Calculations on α-krypton difluoride (at a pressure of 2 GPa) with rVV10 yield a lowest optical phonon at the zone centre (negative if imaginary) of 168.2 cm⁻¹. With HISS, we obtain for SnZnScMg (F-43m) a lowest optical phonon at the zone centre (negative if imaginary) of 119.6 cm⁻¹. With PET-OMAD-S (machine-learned potential), we obtain for V4Cr (R-3m) (at 12 GPa) a lowest optical phonon at the zone centre (negative if imaginary) of 201.7 cm⁻¹. Calculations on Cs2CaCd2S4 (C2/m) with r²SCAN yield a lowest optical phonon at the zone centre (negative if imaginary) of 40.84 cm⁻¹, a mean electronic relative permittivity of 4.251 and a long-wavelength refractive index (mean over directions) of 2.062. Calculations on PbCoFe2 (F-43m) with PBEsol yield a lowest optical phonon at the zone centre (negative if imaginary) of 152.2 cm⁻¹. With MACE-MPA-0 (machine-learned potential), we obtain for CuNiNb (I4mm) a lowest optical phonon at the zone centre (negative if imaginary) of 171.7 cm⁻¹. With PET-OMAD-S (machine-learned potential), we obtain for molybdenum phosphide (MoP) (P-6m2) (under +3.6% shear between [11-20] and [0001]) a lowest optical phonon at the zone centre (negative if imaginary) of 369.3 cm⁻¹. With PBEsol, we obtain for In5Te6 (C2/m) a lowest optical phonon at the zone centre (negative if imaginary) of 42.84 cm⁻¹. Calculations on Zn3RuFe2 (P4/mmm) (lattice fixed to that of Fe2RuAl3) with SevenNet-l3i5 (machine-learned potential) yield a lowest optical phonon at the zone centre (negative if imaginary) of 109.3 cm⁻¹. Calculations on InCu4Mn (F-43m) with r²SCAN yield a lowest optical phonon at the zone centre (negative if imaginary) of 88.11 cm⁻¹. With PBEsol, we obtain for AuNiTi4 (P4/mmm) a lowest optical phonon at the zone centre (negative if imaginary) of 84.25 cm⁻¹. With PBEsol, we obtain for CoB2 (P63/mmc) (on the lattice of RuB2) a lowest optical phonon at the zone centre (negative if imaginary) of 188.2 cm⁻¹. Calculations on AlIn2P2As (P-3m1) with PET-OMAD-S (machine-learned potential) yield a lowest optical phonon at the zone centre (negative if imaginary) of 80.07 cm⁻¹. With LDA, we obtain for GaSBr (Pmn2_1) a lowest optical phonon at the zone centre (negative if imaginary) of 41.84 cm⁻¹. Calculations on ordered Mg0.5Hg0.5O (R-3m) (at a pressure of 4 GPa) with PBEsol yield a lowest optical phonon at the zone centre (negative if imaginary) of 126.8 cm⁻¹. With PET-MAD-S 1.6 (machine-learned potential), we obtain for InGa2Zn (R-3m) a lowest optical phonon at the zone centre (negative if imaginary) of 46.29 cm⁻¹. Calculations on NiIr4Si2 (R-3m) (+3% (0001) biaxial strain) with r²SCAN yield a lowest optical phonon at the zone centre (negative if imaginary) of 100.5 cm⁻¹. With HSE12, we obtain for Pt5CdSb (P4/mmm) a lowest optical phonon at the zone centre (negative if imaginary) of 71.98 cm⁻¹. Calculations on Y3MgC (Pm-3m) (uniaxially strained by +1% along [110]) with r²SCAN yield a lowest optical phonon at the zone centre (negative if imaginary) of 106.0 cm⁻¹. With PBEsol0, we obtain for Ruddlesden-Popper barium orthostannate (under +1.5% shear between [001] and [100]) a lowest optical phonon at the zone centre (negative if imaginary) of 92.12 cm⁻¹. With r²SCAN, we obtain for AgScSe2 (I-42d) a lowest optical phonon at the zone centre (negative if imaginary) of 22.98 cm⁻¹. Calculations on Zn2Hg2CdTe5 (I-4m2) with PBEsol yield a lowest optical phonon at the zone centre (negative if imaginary) of 21.83 cm⁻¹. With PET-OMAD-S+D3(BJ) (machine-learned potential), we obtain for Hf3TiS2Se6 (C2) a lowest optical phonon at the zone centre (negative if imaginary) of 70.20 cm⁻¹. Calculations on TiSi2C3 (P6_3mc) with PBEsol yield a lowest optical phonon at the zone centre (negative if imaginary) of 49.45 cm⁻¹, a mean electronic relative permittivity of 11.40, a mean lattice thermal conductivity at 300 K of 118.3 W/(m K), a lattice thermal conductivity across the c axis at 300 K of 152.5 W/(m K), a lattice thermal conductivity along the c axis at 300 K of 49.86 W/(m K) and a mean lattice thermal conductivity at 300 K with a single isotope of each element of 133.0 W/(m K). Calculations on ZnHg2SeTe2 (Imm2) (uniaxially strained by -2.4% along [100]) with r²SCAN yield a lowest optical phonon at the zone centre (negative if imaginary) of 12.44 cm⁻¹. Calculations on Cu3O (P-31m) with HSE06 yield a lowest optical phonon at the zone centre (negative if imaginary) of 104.0 cm⁻¹. Calculations on ordered AlP0.25Sb0.75 (P3m1) with PBEsol yield a lowest optical phonon at the zone centre (negative if imaginary) of 40.02 cm⁻¹. With PBEsol, we obtain for AlHf2C (R3m) a lowest optical phonon at the zone centre (negative if imaginary) of 140.2 cm⁻¹. Calculations on D022 InPd3 (+1% (110) biaxial strain) with r²SCAN yield a lowest optical phonon at the zone centre (negative if imaginary) of 127.5 cm⁻¹. Calculations on HfSeH2 (R3m) with PET-OMAD-S (machine-learned potential) yield a lowest optical phonon at the zone centre (negative if imaginary) of 183.2 cm⁻¹. With rigid-ion Morse (force field), we obtain for pseudobrookite TiSc2O5 a lowest optical phonon at the zone centre (negative if imaginary) of 105.8 cm⁻¹. Calculations on Cu2NiCo (P4/mmm) with r²SCAN yield a lowest optical phonon at the zone centre (negative if imaginary) of 172.1 cm⁻¹.